DFT results

Hg1 O2 Tl2 [Cmce]
functional: rev-vdW-DF2
magnetization M: 0.00 μ_B/atom

Dy1 Rb1 S2 [R-3m]
functional: r2SCAN+rVV10
remark: 4f moments left out
magnetization M: 0.00 μ_B/atom

Au1 Mg1 Pt1 Sc1 [F-43m]
functional: r2SCAN
magnetization M: 0.00 μ_B/atom

TiNF [I41md]
functional: r2SCAN+rVV10
magnetization M: 0.00 μ_B/atom

O2 Rb1 Tl1 [R-3m]
functional: r2SCAN+rVV10
magnetization M: 0.00 μ_B/atom

Se3Br2 [C2/m]
functional: rev-vdW-DF2
magnetization M: 0.00 μ_B/atom

F2 Ne1 O1 V1 [P4mm]
functional: r2SCAN
magnetization M: 0.00 μ_B/atom

H8 Se5 Y6 [R3m]
functional: r2SCAN+rVV10
magnetization M: 0.00 μ_B/atom